Calculated properties

formula	space group	method	result
Sr2CuRuO6	I4/m	r2SCAN meta-GGA	cell volume (20 atoms) 238.0 Å³
KAlTe2	I4/mcm	B3LYP	cell volume (16 atoms) 565.6 Å³; volume per atom 35.35 Å³
Ti3Ga	I4/mmm	HISS	cell volume 128.8 Å³; number of atoms in the cell 8
Gd3NF6	Imm2	r2SCAN meta-GGA	cell volume (20 atoms) 265.0 Å³